Calculated properties

Task: estimate the PBE0 result for RbCuF4 in P42/m.
Answer: formation energy -1.99 eV/atom

Q: What does r²SCAN give for PdTa2S6 in C2/m?
A: The formation energy is -0.98 eV/atom.

Q: What does r2SCAN+rVV10 give for CuGaI4 in I-4?
A: The formation energy is -0.45 eV/atom.

Q: What does GGA-PBE give for H6Si2O in I4_1md?
A: The formation energy is -0.41 eV/atom.

Task: estimate the r²SCAN result for LiAuAs2I8 in P2.
Answer: formation energy -0.34 eV/atom

Task: estimate the r²SCAN result for Na6Fe(SO4)(OH)6 in R3.
Answer: formation energy -1.41 eV/atom

Task: estimate the r2SCAN+rVV10 result for TaNb2WS8 in Cm.
Answer: formation energy -1.13 eV/atom

Q: What does r²SCAN give for V2ReNi in Fm-3m?
A: The formation energy is -0.19 eV/atom.